Computed values

Formula, Symmetry, Functional, Result
Mo5W2Nb, No. 139, r2SCAN+SOC, unit cell volume (16 atoms) 255.2 Å³; volume per atom 15.95 Å³
ordered Ba0.5Sr0.5TiO3, No. 225, r²SCAN, unit cell volume (40 atoms) 495.8 Å³
GaCo6Cr, No. 225, r²SCAN, unit cell volume 361.6 Å³; number of atoms in the cell 32; volume per atom 11.30 Å³
VTaCu2Ag2Cs2Te8, No. 4, r2SCAN+rVV10, unit cell volume (32 atoms) 1046 Å³
Ga3Cu3Ti2Hf, No. 38, GGA-PBEsol, unit cell volume (18 atoms) 263.8 Å³
Rh2Pt3Cu2, R3m, GGA-PBEsol, "unit cell volume (hexagonal axes, 21 atoms) 287.2 Å³"
Cs2TeI6, No. 225, r²SCAN, unit cell volume (36 atoms) 1684 Å³
Ba3Sr3Au4Zn4As8, C2/m, GGA-PBEsol, unit cell volume (44 atoms) 1075 Å³; volume per atom 24.44 Å³
CaGa2Bi, P4/mmm, r²SCAN, unit cell volume 96.76 Å³; number of atoms in the cell 4; volume per atom 24.19 Å³
Fe2CuBa2F14, No. 15, r2SCAN+U, unit cell volume 1086 Å³; number of formula units Z 4
InAlN2, P3m1, DFT-LDA, unit cell volume 50.23 Å³; number of atoms in the cell 4; volume per atom 12.56 Å³
BeCdSe2, No. 122, r2SCAN+rVV10, unit cell volume 351.2 Å³; number of formula units Z 4
BaBi2O6, P-31m, r²SCAN, unit cell volume 157.3 Å³; number of atoms in the cell 9
Fe8TaTi7, No. 221, r²SCAN, unit cell volume 208.6 Å³; number of atoms in the cell 16
NbTa2TiO8, No. 44, MACE-MPA-0 (machine-learned potential), unit cell volume (Z = 2) 283.2 Å³
GaRh3La2, No. 166, r²SCAN, unit cell volume (hexagonal axes) 343.1 Å³; number of formula units Z 3